First-principles data

amorphous (SiO2)0.617(Li2O)0.142(Al2O3)0.093(SrO)0.148 | r²SCAN+rVV10 (remark: a learned potential made the glass) | vibrational specific heat (harmonic, T = 100 K): 0.276 J/g·K | vibrational specific heat (harmonic, T = 150 K): 0.429 J/g·K | vibrational specific heat (harmonic, T = 200 K): 0.554 J/g·K | vibrational specific heat (harmonic, T = 250 K): 0.656 J/g·K | vibrational specific heat (harmonic, T = 300 K): 0.738 J/g·K | vibrational specific heat (harmonic, T = 400 K): 0.858 J/g·K
amorphous (TiO2)0.802(Nb2O5)0.162(Ta2O5)0.036 | r²SCAN+rVV10 (remark: a learned potential made the glass) | vibrational specific heat (harmonic, T = 100 K): 0.212 J/g·K | vibrational specific heat (harmonic, T = 150 K): 0.335 J/g·K | vibrational specific heat (harmonic, T = 200 K): 0.433 J/g·K | vibrational specific heat (harmonic, T = 250 K): 0.507 J/g·K | vibrational specific heat (harmonic, T = 300 K): 0.562 J/g·K | vibrational specific heat (harmonic, T = 400 K): 0.634 J/g·K